Simulation summary

LaSbO2Se in Cmcm, No. 63
functional: r²SCAN shifted to the HSE06 gap
refractive index at 589 nm (along a): 2.86
refractive index at 589 nm (along b): 2.67
refractive index at 589 nm (along c): 2.83